{"compound": "Nb2CuCS2", "space_group": "No. 156", "system": "at 7.5 GPa", "method": "PBEsol", "lowest optical phonon frequency at Γ (imaginary shown as negative) [cm⁻¹]": 103.2}